[r2SCAN] MgZnPb2Br8 (space group C2/m) (remark: doubtful: it includes the strain energy of another functional's geometry): mixing energy relative to MgPbBr4 and ZnPbBr4 in the P2/m structure = 0.629 meV atom⁻¹